DFT results

PET-MAD-S 1.6 (machine-learned potential) predicts that TaPt6Pb (Amm2) (-0.5% biaxial strain in the (100) plane) has an energy relative to the unstrained cell of 0.642 meV/atom and a mean in-plane stress, positive in tension of -1.232 GPa.
EAM (force field) gives TiW2Mo4Al (R3m) (-2% uniaxial strain along [0001]) an energy relative to the unstrained cell of 5.505 meV/atom and a uniaxial stress, positive in tension of -5.544 GPa.
DFT (r2SCAN) gives V3WCN2 (Imm2) (+2.4% biaxial strain in the (010) plane, other dimensions held) (remark: doubtful) an energy relative to the unstrained cell of 26.08 meV/atom.
PET-OMat-S (machine-learned potential) gives Cd3Hg3Se5Te (P3m1) (-1.5% biaxial strain in the (10-10) plane, other dimensions held) an energy relative to the unstrained cell of 4.189 meV/atom and a mean in-plane stress, positive in tension of -1.490 GPa.